Y4BiP3S4 [I-42m] by DFT (r2SCAN) → cell volume V (24 atoms) 500.4 Å³
orthorhombic VMo2WSe8 [Pmm2, No. 25] by GFN1-xTB (tight binding) (remark: doubtful: it relaxed to a cell whose proportions differ from the given one's by over 8%) → unit cell volume 223.8 Å³, number of atoms in the cell 12, volume per atom 18.65 Å³
rocksalt cesium bromide [Fm-3m, No. 225] by DFT (PBE) → cell volume (8 atoms) 403.2 Å³
InGa3P3Sb [R3m] by DFT (PBEsol) → unit cell volume (hexagonal axes) 562.8 Å³, number of formula units Z 3
tetragonal Zn5SeTe4 [I-4, No. 82] by r2SCAN+rVV10 → unit cell volume 537.8 Å³, number of formula units Z 2
CsRbK2Br4 [P2/m] by DFT (r2SCAN) → unit-cell volume 324.2 Å³, number of formula units Z 1
hexagonal CoTi3Zr3SeS [P-6, No. 174] by hybrid DFT (HSE06) → conventional cell volume (Z = 1) 148.6 Å³
tetragonal GaAlP2 [P-4m2, No. 115] by GFN1-xTB (tight binding) → volume of the conventional unit cell 87.69 Å³, number of formula units Z 1, volume per atom 21.92 Å³
tetragonal Fe2Au2Sr3O5Se2 [I4/mmm, No. 139] by DFT (PBEsol) → unit cell volume 428.0 Å³, number of formula units Z 2
monoclinic HgZnPt2Hf2 [C2/m, No. 12] by hybrid DFT (HSE06) → unit cell volume 215.8 Å³, number of formula units Z 2, volume per atom 17.98 Å³
orthorhombic ZrSc2Se4 [Cmmm, No. 65] by DFT (PBEsol) → volume of the conventional unit cell (Z = 2) 302.7 Å³
NaPdAg [Imma] by DFT (r2SCAN) → volume of the conventional unit cell 230.0 Å³, number of formula units Z 4
triclinic ZnCuAgSiTeSe3 [P1, No. 1] by DFT (LDA) → unit-cell volume 183.3 Å³, number of atoms in the cell 8
tetragonal Ni3CuO4 [I4/mmm, No. 139] by r2SCAN+U → volume of the conventional unit cell (16 atoms) 146.7 Å³
trigonal selenium by rev-vdW-DF2 → volume of the unit cell (3 atoms) 76.79 Å³
monoclinic ZrGe2SiO8 [C2, No. 5] by DFT (PBEsol) → cell volume V (24 atoms) 406.0 Å³